At the r2SCAN+D4 level, As2SbSi3 in C2/m shows a volume of the unit cell of 595.9 Å³, a number of atoms in the cell of 24 and a volume per atom of 24.83 Å³. According to DFT-PBEsol, Cd4Ge3Pt4Si in Pm has a cell volume of 207.0 Å³ and a number of formula units Z of 1. According to DFT-PBEsol, Cl6CsSrTl in P312 has a conventional cell volume (9 atoms) of 332.6 Å³ and a volume per atom of 36.96 Å³. According to TM, CuNiIn3 in P3m1 has a volume of the unit cell (Z = 1) of 89.26 Å³. At the r2SCAN+rVV10 level, SbSe3Te in P-1 shows a unit cell volume of 282.6 Å³ and a number of formula units Z of 2. According to LAK, AuHgSc in P4/mmm has a cell volume of 127.1 Å³ and a number of formula units Z of 2. According to DFT-r2SCAN, CrSiTa in P-62m has a volume of the unit cell of 123.7 Å³, a number of formula units Z of 3 and a volume per atom of 13.74 Å³. According to r2SCAN+rVV10, AsCsSn in C2/m has a cell volume V (12 atoms) of 406.6 Å³. According to DFT-PBEsol, wurtzite AlAs in P63mc has a volume of the unit cell of 91.69 Å³ and a number of atoms in the cell of 4. According to r2SCAN+rVV10, IrRu in P-6m2 has a volume of the conventional unit cell (2 atoms) of 27.65 Å³. According to DFT-r2SCAN, NiSi2Zr2 in I4/mmm has a unit-cell volume of 174.3 Å³ and a number of formula units Z of 2. At the r2SCAN+D3(BJ) level, RbSTl in P3m1 shows a volume of the unit cell (Z = 1) of 100.4 Å³.